Calculated properties

crystal  space group  theory  incompressibility [GPa]
Sc6AgAl5  Cmmm  r²SCAN  83
Ni4Pt5  P1  r²SCAN  222
La3Y3Al22  Cm  r²SCAN  77
TiV2W2  P21/m  r²SCAN  191